Computed values

LuNi$_2$Ga$_2$ [I4/mmm] by r2SCAN meta-GGA => mean density of states in a window of roughly ±0.2 eV centred on E$_F$ 0.729 states/eV per atom